Computed values

1. AgBi2InS5 in Cmc21, Mg(In), in the growth that favours it most: r2SCAN with HSE06 band edges (remark: further charges may be stable) formation energy with Fermi level at valence band top (charge +1) 0.64 eV, formation energy with Fermi level at valence band top (charge -1) 0.80 eV
2. BaMoCl6 in R-3: r2SCAN+U+rVV10 net magnetic moment 0.25 μB/atom
3. InAlN2 in Pmc21, neutral Al vacancy, Al-rich: r2SCAN unrelaxed formation energy 10.45 eV, change of net moment 3 μB
4. TaNbAsN in Pmm2: HSE06 lowest optical phonon at the zone centre (negative if imaginary) 63.57 cm⁻¹